First-principles data

| compound | space group | functional | unit cell volume (8 atoms) [Å³] |
|---|---|---|---|
| CsScPt$_{4}$P$_{2}$ | P4/mmm | r2SCAN+rVV10 | 171.3 |